First-principles data

According to r²SCAN, MgCd₂P₂ (P3̄m1) has a high-frequency dielectric constant ε∞ (r2SCAN) of 11.92.
According to r²SCAN, SrWN₃ (P1) has a high-frequency dielectric constant ε∞ (r2SCAN) of 7.27.
At the r²SCAN level, CaRh₂O₄ (Pnma) shows a high-frequency dielectric constant ε∞ (r2SCAN) of 7.86.
At the r²SCAN level, BaH(OH) (P4/nmm) shows a high-frequency dielectric constant ε∞ (r2SCAN) of 3.51.
According to r²SCAN, Cs₂LiVO₄ (Cmc2₁) has a high-frequency dielectric constant ε∞ (r2SCAN) of 2.95.